Formula	Symmetry	Method	Remark	Result
NbPdAu	I4mm, No. 107	DFT-r2SCAN	-	unit cell volume (6 atoms) 99.18 Å³
ReAu<sub>5</sub>	Amm2, No. 38	PET-OMat-S (machine-learned potential)	-	volume of the unit cell 208.5 Å³; number of atoms in the cell 12; volume per atom 17.38 Å³
ZrTiGe	I4/mmm, No. 139	optB88-vdW	-	conventional cell volume 218.6 Å³; number of formula units Z 4
InGaN<sub>2</sub>	P3m1, No. 156	GFN1-xTB (tight binding)	-	unit cell volume 59.94 Å³; number of formula units Z 1; volume per atom 14.98 Å³
Sc<sub>2</sub>TaNbO<sub>8</sub>	P2, No. 3	DFT-PBEsol	-	unit cell volume 138.9 Å³; number of atoms in the cell 12
Au<sub>2</sub>CuIn	Pmmn, No. 59	DFT-PBEsol	-	unit-cell volume 132.9 Å³; number of atoms in the cell 8
LiCa2NSe	C2/m	DFT-PBEsol	doubtful: it relaxed to a cell whose proportions differ from the given one's by over 8%	unit cell volume (10 atoms) 180.9 Å³
Ba4PoTe3	Pm-3m	HSE12	-	cell volume V 353.3 Å³; number of formula units Z 1
Rb2Sn2Te3	P21/c	r²SCAN+rVV10	-	cell volume (28 atoms) 1104 Å³
TaVRu<sub>2</sub>	P4/mmm, No. 123	DFT-r2SCAN	-	conventional cell volume (4 atoms) 58.16 Å³; volume per atom 14.54 Å³
YPTe	P21/m	DFT-PBEsol	-	unit cell volume 138.3 Å³; number of formula units Z 2; volume per atom 23.05 Å³
Hg<sub>2</sub>Zn<sub>3</sub>Se<sub>2</sub>Te<sub>3</sub>	R3m, No. 160	DFT-r2SCAN	-	unit cell volume (hexagonal axes) 865.7 Å³; number of atoms in the cell 30; volume per atom 28.86 Å³
Ca<sub>2</sub>Bi	I4/mmm, No. 139	DFT-PBE	-	unit cell volume (Z = 4) 402.9 Å³
hcp Pd	P63/mmc	GFN1-xTB (tight binding)	-	unit cell volume (2 atoms) 31.77 Å³
CsPtF<sub>6</sub>	R-3m, No. 166	PET-MAD-S 1.6 (machine-learned potential)	-	unit cell volume (hexagonal axes) 440.7 Å³; number of formula units Z 3; volume per atom 18.36 Å³
Na2TiMoO6	P4/mmm	DFT-r2SCAN	-	volume of the conventional unit cell (Z = 1) 114.8 Å³
Ti<sub>5</sub>Ru<sub>3</sub>	P4/mmm, No. 123	DFT-r2SCAN	-	conventional cell volume 119.6 Å³; number of formula units Z 1; volume per atom 14.95 Å³
K<sub>2</sub>TiF<sub>6</sub>	P-3m1, No. 164	DFT-PBE	-	cell volume V 140.5 Å³; number of atoms in the cell 9
AuRhS<sub>2</sub>	P6<sub>3</sub>/mmc, No. 194	r²SCAN+rVV10	-	cell volume 149.8 Å³; number of atoms in the cell 8; volume per atom 18.72 Å³
ZrTiSi<sub>2</sub>	Amm2, No. 38	SevenNet-l3i5 (machine-learned potential)	-	volume of the unit cell (8 atoms) 131.9 Å³
Ti2MoAl	P4/mmm	DFT-r2SCAN	-	volume of the conventional unit cell 64.28 Å³; number of atoms in the cell 4
CO<sub>2</sub>	Pbcn, No. 60	r²SCAN+D3(BJ)-ATM	-	unit cell volume 172.5 Å³; number of formula units Z 4
In2AlAs2N	Imm2	PET-OMat-S (machine-learned potential)	-	cell volume V 262.8 Å³; number of atoms in the cell 12
Y4AlP5	I4/m	DFT-r2SCAN	-	unit-cell volume 435.3 Å³; number of atoms in the cell 20